Simulation summary

rev-vdW-DF2, an upper bound gives gamma-tin(II) fluoride (#92) a ferroelectric double-well depth of 0.0 meV per atom and a ferroelectric switching barrier of 0.0 meV per atom.